Within r2SCAN+rVV10, cubic Ti2C (100) grown on brownmillerite Ba2In2O5 (100) is found to have a minimum interfacial distance of 1.85 Å and an interface dipole potential of -0.85 eV. Within r2SCAN+SOC, Ga5PdCo4 (P4/mmm) is found to have an orbital moment per Pd atom (M ∥ c) of 0.001 μ_B and a Pd orbital moment for magnetization along the a axis of 0.004 μ_B. Within r2SCAN+rVV10, La2Ba2Sb2O (I4/mmm) is found to have a 11 component of the elastic stiffness tensor in Voigt notation of 100 GPa, a 12 component of the elastic stiffness tensor in Voigt notation of 35.9 GPa, a 13 component of the elastic stiffness tensor in Voigt notation of 32.3 GPa, a 33 component of the elastic stiffness tensor in Voigt notation of 61.4 GPa, a 44 component of the elastic stiffness tensor in Voigt notation of 18.8 GPa and a 66 component of the elastic stiffness tensor in Voigt notation of 36.1 GPa. C11H18N4O5SZn (P-1) was studied in r2SCAN+rVV10, where its energy above the hull (EAH) equals 166 meV per atom, its cohesive energy E_c equals 4.53 eV per atom and its density equals 1.77 g/cm³.